Computed values

r2SCAN+rVV10 predicts that C5H5ClCuN3O2 (P21/c) has an energy spacing of the two uppermost valence bands of 0.00 eV.

r2SCAN predicts that scandium vanadate (No. 14) has an energy spacing of the two uppermost valence bands of 0.08 eV.

r2SCAN+rVV10 gives SrZn2Br6 (C2/c) an energy spacing of the two uppermost valence bands of 0.00 eV.

r2SCAN gives YCd4O(BO3)3 (No. 8) an energy spacing of the two uppermost valence bands of 0.17 eV.

r2SCAN gives BeGa2S4 (beryllium gallium sulfide) (No. 82) an energy spacing of the two uppermost valence bands of 0.00 eV.

r2SCAN gives RbMgHF2 (P4/mmm) an energy spacing of the two uppermost valence bands of 2.86 eV.

r2SCAN+rVV10 gives Cs2RbInP2 (cesium rubidium indium phosphide) (No. 72) an energy spacing of the two uppermost valence bands of 0.04 eV.

r2SCAN gives TlCd(NO2)3 (No. 146) an energy spacing of the two uppermost valence bands of 0.00 eV.

r2SCAN+rVV10 predicts that Ba2PmInS5 (barium promethium indium sulfide) (No. 36) has an energy spacing of the two uppermost valence bands of 0.00 eV.

r2SCAN gives Ca6N3HI2 (No. 164) an energy spacing of the two uppermost valence bands of 0.00 eV.

r2SCAN predicts that La3UO6Cl3 (No. 176) has an energy spacing of the two uppermost valence bands of 0.22 eV.

r2SCAN+rVV10 predicts that C16H10BrNO4 (No. 2) has an energy spacing of the two uppermost valence bands of 0.00 eV.